WAlN₃ (Pmc2₁) by r²SCAN → effective mass of electrons 0.79 mₑ
V₂O₁₁Se₂ (C2/c) by r²SCAN → effective mass of electrons 2.60 mₑ
C19H13Br2N3O2 (C2/c) by r²SCAN+rVV10 → effective mass of electrons 10.00 mₑ
C₁₆H₁₀AuN₆NaS₆ (P2₁/c) by r²SCAN+rVV10 → effective mass of electrons 9.40 mₑ
NaLiV2O6 (C2/c) by r²SCAN → effective mass of electrons 4.10 mₑ
UKCs₂Cl₆ (Fm-3m) by r²SCAN+U → effective mass of electrons 0.46 mₑ
C₁₆H₂₄B₂P₂ (P-1), at p = 2 GPa by r²SCAN+D3(BJ) → effective mass of electrons 2.33 mₑ
Ba₃SeO₆ (R-3) by r²SCAN → effective mass of electrons 0.61 mₑ
SnBa₄Br₁₀ (I4/m) by PBEsol → effective mass of electrons 1.24 mₑ
Cs2KGaAs2 (Ibam) by r²SCAN+rVV10 → effective mass of electrons 0.19 mₑ
HfZr2Se6 (P-31c), -1% biaxial strain in the (0001) plane by r²SCAN+D3(BJ) → effective mass of electrons 0.46 mₑ
VCrO₃ (P1) by r²SCAN+U → effective mass of electrons 13.00 mₑ
RhSmSr₃O₆ (R-3c) by r²SCAN → effective mass of electrons 4.10 mₑ
Cs₅SiP₃ (Pnma) by r²SCAN+rVV10 → effective mass of electrons 1.70 mₑ
RaPbCl6 (R-3) by HSE06 → effective mass of electrons 0.60 mₑ
SnAl₂Br₈ (C2/m) by r²SCAN+rVV10 → effective mass of electrons 1.40 mₑ